SevenNet-0 (machine-learned potential) gives rhombohedral Ga5N2As2Sb (#160) ((0001) plane strained biaxially by -1%) a strain energy of 1.180 meV atom⁻¹ and an average in-plane stress (σxx + σyy)/2 (tensile > 0) of -0.910 GPa. DFT-PBEsol predicts that tetragonal Ti2Pt2GeSi (#115) ((001) plane strained biaxially by -1.2%) has a strain energy of 3.334 meV atom⁻¹ and an average in-plane stress (σxx + σyy)/2 (tensile > 0) of -2.466 GPa. DFT (r2SCAN) gives tetragonal barium plumbate (#140) ((100) plane strained biaxially by -1%) a strain energy of 2.151 meV atom⁻¹ and an average in-plane stress (σxx + σyy)/2 (tensile > 0) of -2.242 GPa. DFT-PBEsol predicts that tetragonal Cs2Sr2PBi (#99) (+3% biaxial strain in (100), no Poisson relaxation) has a strain energy of 9.134 meV atom⁻¹ and an average in-plane stress (σxx + σyy)/2 (tensile > 0) of 1.057 GPa. DFT-PBEsol predicts that BaBiSe2F (P4/nmm) (+1.5% uniaxial strain along [110]) has a strain energy of 1.527 meV atom⁻¹ and a longitudinal stress in uniaxial tension (+) or compression (−) of 1.236 GPa. MACE-MPA-0 (machine-learned potential) predicts that monoclinic Te2SeSO8 (#8) ([100] axis strained uniaxially by -2.4%) has a strain energy of 2.174 meV atom⁻¹ and a longitudinal stress in uniaxial tension (+) or compression (−) of -1.809 GPa. PET-OMAD-S (machine-learned potential) predicts that rhombohedral Ge3Si4C3 (#160) (+4.5% axial strain along [11-20] at fixed cross-section) has a strain energy of 16.22 meV atom⁻¹ and a longitudinal stress in uniaxial tension (+) or compression (−) of 7.620 GPa. DFT (r2SCAN) gives magnesium aluminum oxide spinel ((110) plane strained biaxially by -2%) a strain energy of 10.53 meV atom⁻¹ and an average in-plane stress (σxx + σyy)/2 (tensile > 0) of -8.746 GPa. PET-OMAD-S (machine-learned potential) predicts that cubic barium yttrium oxide (BaY2O4) (#227) ((110) plane strained biaxially by +0.75%) has a strain energy of 0.383 meV atom⁻¹ and an average in-plane stress (σxx + σyy)/2 (tensile > 0) of 0.905 GPa. SevenNet-0+D3(BJ) (machine-learned potential) predicts that hexagonal zinc telluride (ZnTe) (#181) ((11-20) plane strained biaxially by +2.4%) has a strain energy of 6.259 meV atom⁻¹ and an average in-plane stress (σxx + σyy)/2 (tensile > 0) of 1.658 GPa. PET-OMat-S (machine-learned potential) predicts that Ni5Sn (Cmmm) (+1% biaxial strain in the (001) plane) has a strain energy of 1.438 meV atom⁻¹ and an average in-plane stress (σxx + σyy)/2 (tensile > 0) of 1.856 GPa. GFN1-xTB (tight binding) predicts that rock salt indium(III) phosphide ([110] axis strained uniaxially by +0.8%) has a strain energy of 0.319 meV atom⁻¹ and a longitudinal stress in uniaxial tension (+) or compression (−) of 0.638 GPa. PET-OMat-S (machine-learned potential) predicts that monoclinic TlRbLi2TeSe (#6) ((001) plane strained biaxially by +3%) has a strain energy of 5.488 meV atom⁻¹ and an average in-plane stress (σxx + σyy)/2 (tensile > 0) of 0.934 GPa. spline MEAM (force field) gives BC8 elemental silicon (under +1.8% shear between [001] and [110]) a strain energy of 1.702 meV atom⁻¹ and a shear stress τ of 1.689 GPa. EAM (force field) predicts that bcc elemental sodium (-2.25% biaxial strain in (111), no Poisson relaxation) has a strain energy of 2.359 meV atom⁻¹ and an average in-plane stress (σxx + σyy)/2 (tensile > 0) of -0.446 GPa. DFT-PBEsol gives hexagonal cadmium(II) sulfide ((0001) plane strained biaxially by +4.5%) a strain energy of 27.57 meV atom⁻¹ and an average in-plane stress (σxx + σyy)/2 (tensile > 0) of 3.893 GPa. PET-MAD-S 1.6 (machine-learned potential) predicts that tetragonal CaAgTeF (#129) ([001] axis strained uniaxially by +0.5%) has a strain energy of 0.081 meV atom⁻¹ and a longitudinal stress in uniaxial tension (+) or compression (−) of 0.244 GPa. DFT (LDA) gives GaAlN2 (R-3m) (+1.5% uniaxial strain along [0001]) a strain energy of 3.668 meV atom⁻¹ and a longitudinal stress in uniaxial tension (+) or compression (−) of 8.967 GPa. MACE-MPA-0 (machine-learned potential) gives Ag2HgSnS4 (I-42m) (+0.5% uniaxial strain along [001]) a strain energy of 0.043 meV atom⁻¹ and a longitudinal stress in uniaxial tension (+) or compression (−) of 0.113 GPa. optB86b-vdW gives tetragonal YRu2GeSi (#107) ((001) plane strained biaxially by +1%) a strain energy of 2.631 meV atom⁻¹ and an average in-plane stress (σxx + σyy)/2 (tensile > 0) of 2.579 GPa. DFT-PBEsol gives monoclinic Cu4BeZnGe2Se6Te2 (#6) ((001) plane strained biaxially by -0.8%) a strain energy of 1.183 meV atom⁻¹ and an average in-plane stress (σxx + σyy)/2 (tensile > 0) of -1.024 GPa. DFT (r2SCAN) predicts that triclinic Ba3As2P4N8O6 (#2) ([001] axis strained uniaxially by -1.2%) has a strain energy of 1.003 meV atom⁻¹ and a longitudinal stress in uniaxial tension (+) or compression (−) of -1.961 GPa. DFT (r2SCAN) predicts that stannite Cu2ZnGeSe4 (I-42m) (+2% biaxial strain in the (001) plane) has a strain energy of 4.238 meV atom⁻¹ and an average in-plane stress (σxx + σyy)/2 (tensile > 0) of 1.530 GPa. DFT (r2SCAN) gives tetragonal ordered AlP0.75As0.25 (#121) (+2.4% axial strain along [001] at fixed cross-section) a strain energy of 4.951 meV atom⁻¹ and a longitudinal stress in uniaxial tension (+) or compression (−) of 3.134 GPa. PET-OMAD-S (machine-learned potential) gives A15 V3Pd (#223) (under +1.12% shear between [001] and [110]) a strain energy of 0.378 meV atom⁻¹ and a shear stress τ of 0.820 GPa. DFT-PBEsol predicts that rhombohedral lanthanum aluminum oxide (#167) ((10-10) plane strained biaxially by +2.4%) has a strain energy of 11.88 meV atom⁻¹ and an average in-plane stress (σxx + σyy)/2 (tensile > 0) of 8.212 GPa. PET-OMAD-S (machine-learned potential) gives tetragonal AgCuAl2Te4 (#82) ((100) plane strained biaxially by +3%) a strain energy of 8.434 meV atom⁻¹ and an average in-plane stress (σxx + σyy)/2 (tensile > 0) of 1.560 GPa. PET-OMat-S (machine-learned potential) predicts that sphalerite (zinc(II) sulfide) ([001] axis strained uniaxially by -3%) has a strain energy of 3.047 meV atom⁻¹ and a longitudinal stress in uniaxial tension (+) or compression (−) of -1.611 GPa. DFT-PBEsol predicts that rhombohedral Hg4Zn3Se2Te5 (#160) (under +3% shear between [1-100] and [0001]) has a strain energy of 1.317 meV atom⁻¹ and a shear stress τ of 0.472 GPa. PET-OMat-S (machine-learned potential) gives tetragonal ordered Sr0.5Ca0.5Te2 (#125) ([110] axis strained uniaxially by -0.8%) a strain energy of 0.549 meV atom⁻¹ and a longitudinal stress in uniaxial tension (+) or compression (−) of -0.663 GPa. hybrid DFT (HSE06) predicts that trigonal Al3NPAs (#156) (+2% axial strain along [1-100] at fixed cross-section) has a strain energy of 3.350 meV atom⁻¹ and a longitudinal stress in uniaxial tension (+) or compression (−) of 2.509 GPa. DFT-PBEsol gives trigonal In6N4PAs (#156) ((0001) plane strained biaxially by -1%) (remark: doubtful) a strain energy of 2.147 meV atom⁻¹.